Simulation summary

* Co4GaGe3 (R3): r²SCAN, harmonic, at constant volume CV(298 K) from r2SCAN harmonic phonons 184.0 J/(mol K)
* Li3Pt4Ge (Im-3m, no. 229): r²SCAN, harmonic, at constant volume CV(298 K) from r2SCAN harmonic phonons 172.8 J/(mol K)
* BaHg (Pm-3m, no. 221): r²SCAN, harmonic, at constant volume CV(298 K) from r2SCAN harmonic phonons 49.6 J/(mol K)
* CoMn3N4 (C2/m, no. 12): r²SCAN, harmonic, at constant volume CV(298 K) from r2SCAN harmonic phonons 161.6 J/(mol K)